First-principles data

* CdZnS2 (P3m1): MACE-MPA-0+D3(BJ) (machine-learned potential) volume of the unit cell 356.4 Å³, number of formula units Z 4, volume per atom 22.27 Å³
* tetragonal MoNi (No. 129): r²SCAN volume of the unit cell 52.51 Å³, number of atoms in the cell 4
* orthorhombic Ag2In (No. 63): HSE06 volume of the unit cell 231.1 Å³, number of formula units Z 4, volume per atom 19.26 Å³
* rock-salt potassium hydride: HSE06 volume of the unit cell 182.5 Å³, number of atoms in the cell 8, volume per atom 22.81 Å³
* Ga3OCl5 (P-1): r2SCAN+rVV10 volume of the unit cell (18 atoms) 446.6 Å³
* HgZn2S3 (Cmc21): HSE06 volume of the unit cell (Z = 4) 522.0 Å³
* hexagonal LuZnGe (No. 194): r²SCAN volume of the unit cell (Z = 4) 227.6 Å³
* TiZr2N3 (P-3m1): PET-MAD-S 1.6 (machine-learned potential) volume of the unit cell (6 atoms) 67.75 Å³, volume per atom 11.29 Å³
* Ni2AlSb (Pmn21): MACE-MPA-0 (machine-learned potential) (remark: doubtful: it relaxed to a cell whose proportions differ from the given one's by over 8%) volume of the unit cell (8 atoms) 116.7 Å³, volume per atom 14.59 Å³
* trigonal LaBiAl2O6 (No. 164): GGA-PBEsol volume of the unit cell (Z = 1) 131.0 Å³
* Ge (Pbcm): r²SCAN volume of the unit cell 752.6 Å³, number of atoms in the cell 32
* tetragonal Nb3Mo2Al (No. 123): GGA-PBEsol volume of the unit cell 98.39 Å³, number of formula units Z 1
* Y4MgZnSe8 (F-43m): GGA-PBE volume of the unit cell (56 atoms) 1563 Å³, volume per atom 27.91 Å³
* orthorhombic Na2AuIn (No. 63): r²SCAN volume of the unit cell (Z = 4) 396.3 Å³
* monoclinic LiFeBr4 (No. 14): r2SCAN+rVV10 volume of the unit cell (24 atoms) 666.0 Å³
* trigonal In2GaAsSb2 (No. 156): LDA volume of the unit cell (Z = 1) 178.5 Å³
* tetragonal TiNi2Cu (No. 123): GGA-PBEsol volume of the unit cell 47.41 Å³, number of atoms in the cell 4, volume per atom 11.85 Å³
* monoclinic ordered GeSe0.5S0.5 (No. 11): optB86b-vdW volume of the unit cell (8 atoms) 176.2 Å³, volume per atom 22.02 Å³
* orthorhombic YLuAt6 (No. 38): rVV10 volume of the unit cell 660.0 Å³, number of formula units Z 2
* Ru2WO7 (P21/c): r2SCAN+rVV10 volume of the unit cell (Z = 4) 441.6 Å³
* SiGe (Imm2): GFN1-xTB (tight binding) volume of the unit cell (12 atoms) 277.7 Å³
* hexagonal Zr5CoSb3 (No. 193): r²SCAN volume of the unit cell (18 atoms) 372.6 Å³
* trigonal Sc4TiMnNi6 (No. 164): GGA-PBEsol volume of the unit cell 168.0 Å³, number of atoms in the cell 12
* rhombohedral BiInS2 (No. 160): r²SCAN volume of the unit cell (hexagonal axes, Z = 3) 331.3 Å³